crystal & space group & case & functional & remark & result \\
\hline
Na$_{2}$DyWO$_{4}$(PO$_{4}$) & #73 & - & DFT-r2SCAN & - & occupation n_2p per O atom 4.9; O 2p-band center vs. VBM (occupied states) -1.88 eV \\
Li$_{4}$MnF$_{7}$ & #2 & - & DFT-HSE06 & - & max abs(m) in Mn atomic spheres 3.28 μB \\
NaLaMgWO$_{6}$ & #12 & hole-type charge carriers & HSE06+SOC & - & Seebeck coefficient (1e+18 cm⁻³ doping, 900 K) 851 uV/K; Seebeck coefficient (1e+19 cm⁻³ doping, 900 K) 652 uV/K; Seebeck coefficient (1e+20 cm⁻³ doping, 900 K) 454 uV/K; Seebeck coefficient (1e+21 cm⁻³ doping, 900 K) 258 uV/K \\
Ag$_{2}$GaSn & #123 & - & DFT-r2SCAN & - & Ag-4d N(E$_{F}$) per eV per Ag atom 0.050; Ga-4s N(E$_{F}$) per eV per Ga atom 0.13; Ga-4p N(E$_{F}$) per eV per Ga atom 0.32; Sn-5s N(E$_{F}$) per eV per Sn atom 0.083; Sn-5p N(E$_{F}$) per eV per Sn atom 0.39 \\
Cd$_{7}$Zn$_{24}$InNTe$_{31}$ & #160 & - & a learned potential, on a structure that the potential relaxed and DFT didn't & - & V$_{MLIP}$ (MLIP-relaxed geometry, not DFT-relaxed) 28.80 A^3/atom; E$_{f}$ (MLIP energy and geometry, not DFT-relaxed) -0.533 eV per atom; energy relative to competing phases from a machine-learning potential, on a geometry optimized with the potential but not with DFT 26 meV/atom \\
AgZn$_{2}$InS$_{4}$ & #121 & conduction electrons & HSE06+SOC & - & maximum power factor divided by relaxation time at 300 K 1.7 ×10¹⁰ W/(m K² s); maximum power factor divided by relaxation time at 600 K 4.8 ×10¹⁰ W/(m K² s); maximum power factor divided by relaxation time at 900 K 8.5 ×10¹⁰ W/(m K² s) \\
MgS & R3m & N on S's site, site 3a at 0 0 0.08 & r²SCAN with HSE06 band edges & - & E$_{CBM}$ - E(3+/2+) 4.24 eV; E(0/1-) - E$_{VBM}$ 1.37 eV; E$_{CBM}$ - E(0/1-) 3.16 eV \\
Hf$_{3}$Rh$_{5}$ & #65 & - & DFT-r2SCAN & - & CIE 1976 lightness 76; a* 1; b* 3; C*$_{ab}$ 3 \\
MgCd7Te8 & F-43m & Cd on Mg's site, in the growth that favours it most & r²SCAN+rVV10 with HSE06 band edges & - & energy of formation for net charge 0 with the electron chemical potential at the VBM -0.01 eV \\
Ba2PbTiO6 & Amm2 & (010) surface & DFT-r2SCAN & - & surface ionization potential (IP) 6.47 eV \\
Ca$_{2}$VO$_{3}$ & #71 & - & r²SCAN+SOC & - & orbital contribution to the V magnetic moment with spins oriented along the c axis -0.027 μB \\
Ni$_{2}$MnAl & #139 & - & DFT-r2SCAN & - & log-log slope of magnetic moment versus volume 0.54; B 164 GPa \\
YScIn$_{2}$ & #47 & - & DFT-r2SCAN & - & DOS at the Fermi level 0.55 per eV per atom \\
La$_{2}$BiCuSe$_{5}$ & #36 & - & r²SCAN+rVV10 & - & B/G ratio 2.20; longitudinal sound velocity 4.04 km s⁻¹; speed of sound (transverse waves) 2.15 km s⁻¹; v$_{m}$ 2.40 km s⁻¹; Θ$_{D}$ 244 K; amorphous limit of the lattice thermal conductivity 0.54 W/m·K \\
RbMnCoAs2 & I-4m2 & - & DFT-r2SCAN & - & average volume per atom 22.7 A^3/atom \\
MgIn$_{2}$Se$_{4}$ (magnesium indium selenide) & #166 & - & r²SCAN+rVV10 & - & % change in a per 1% change in cell volume 0.24; percent c-axis strain at 1% volumetric strain 0.53 \\
CuNbO$_{3}$ & #12 & hole-type charge carriers & r²SCAN+SOC & The undoped crystal's own electrons and holes change the coefficient by 10 μV/K or more up to 10¹⁹ per cm³ at 900 K, and the second set's often at heavier doping and lower temperature too. Those values, of which some even have their sign reversed, hang on the gap, and on giving electrons and holes the same relaxation time. r2SCAN usually makes a gap too narrow. HSE06 gives these bands a gap of 2.19 eV; The holes are so heavy that they may hop rather than move in bands, which the calculation assumes & Seebeck coefficient (1e+18 cm⁻³ doping, 900 K) -238 uV/K; Seebeck coefficient (1e+19 cm⁻³ doping, 900 K) 545 uV/K; Seebeck coefficient (1e+20 cm⁻³ doping, 900 K) 449 uV/K; Seebeck coefficient (1e+21 cm⁻³ doping, 900 K) 248 uV/K \\
Ba$_{3}$Sb$_{2}$P & #189 & - & DFT-r2SCAN & signs depend on the cell's orientation & d11 coefficient for second-harmonic generation -17.7 pm/V \\
C15H17ClO & P21 & - & r²SCAN+rVV10 & - & hole mass 8° off [10$\bar{1}$] 6.5 m_0; effective mass of holes in the b direction 32 m_0; m*$_{h}$ (∥ [101]) 39 m_0 \\
alpha-nickel(II) molybdate & #12 & - & r²SCAN+U & - & B/G ratio 2.68; longitudinal sound velocity 6.49 km s⁻¹; speed of sound (transverse waves) 3.24 km s⁻¹; v$_{m}$ 3.63 km s⁻¹; Θ$_{D}$ 469 K; amorphous limit of the lattice thermal conductivity 1.4 W/m·K \\
B2 PdCu & #221 & -1.5% biaxial strain in (111), no Poisson relaxation & DFT-r2SCAN & - & frequency of the lowest Γ-point optical mode (negative values denote imaginary frequencies) 218.6 cm-1 \\
rutile germanium(IV) oxide & - & migration of the B interstitial, +3 charge state & DFT-r2SCAN & - & [0 0 1] migration barrier 1.00 eV; 3D migration energy E$_{m}$ (upper bound) 2.57 eV \\
La$_{6}$AlSe$_{5}$ & #12 & - & r²SCAN+rVV10 & - & ⟨q$_{Bader}$⟩(La) 1.50 e; ⟨q$_{Bader}$⟩(Al) -1.66 e; ⟨q$_{Bader}$⟩(Se) -1.47 e \\
In$_{2}$AsSb & #8 & - & DFT-r2SCAN & - & average volume per atom 31.7 A^3/atom \\